## amorphous Ba0.6La0.4O1.2/InGaAs2
r2SCAN results
remark: a learned potential made the glass; this method failed its lab check
insulator density: 5.154 g/cm³
insulator's optical permittivity: 3.582